DFT results

[r²SCAN+D4] monofluorosilane in Pnma, orthorhombic: total spin moment per formula unit = 0.00 μB
[r²SCAN+U+rVV10] Rb2LiFeCl6 (rubidium lithium iron chloride) in P4/mbm, tetragonal: magnetic moment = 0.00 μB per formula unit
[DFT-LDA] ReSTe in P-6m2, hexagonal: magnetic moment = 0.00 μB per formula unit
[r2SCAN meta-GGA] TcO(SO4)·H2O in C2, monoclinic: net moment = 0.00 μB/formula unit
[r²SCAN+rVV10] Sr(OH)2·H2O in Pmc2_1, orthorhombic: net magnetic moment = 0.00 μB per formula unit
[HSE06 hybrid DFT] intermetallic Pt6AuMn in Fm-3m, cubic (remark: not the ground state): magnetic moment per formula unit = 6.66 μB
[DFT (PBEsol)] intermetallic WMn4 in I4/m, tetragonal (remark: another spin order may be lower): net magnetic moment = 4.25 μB/formula unit
[r2SCAN meta-GGA] C14 W2Ni3Si (remark: the magnetic order is undecided): total spin moment = 1.55 μB per formula unit
[r2SCAN meta-GGA] TiRu2O6 (titanium ruthenium oxide) in P-42_1m, tetragonal: net moment = 0.00 μB/formula unit
[r²SCAN+U+rVV10] RbTlVCl4 (rubidium thallium vanadium chloride) in I4mm, tetragonal: total spin moment = 0.00 μB per formula unit
[r²SCAN+U+rVV10] Na2Cu5Si4O14 in P-1, triclinic (remark: the magnetic order is undecided): total spin moment per formula unit = 3.0 μB
[DFT (PBE)] intermetallic MnFe2PdNi8 in P4mm, tetragonal (remark: another spin order may be lower): net moment per formula unit = 14.34 μB
[r²SCAN+D4] As2SO6 in P2_12_12, orthorhombic: total magnetic moment per formula unit = 0.00 μB
[r2SCAN meta-GGA] CrNiB8 (chromium nickel boride) in C2/m, monoclinic (remark: another spin order may be lower): total spin moment = 1.32 μB per formula unit
[rSCAN] intermetallic LaCo2Al in R-3m, rhombohedral (remark: other calculations of this phase find no net moment): magnetic moment = 3.06 μB/formula unit
[r²SCAN+rVV10] Li5Te4I in I4/mmm, tetragonal: magnetic moment = 0.00 μB per formula unit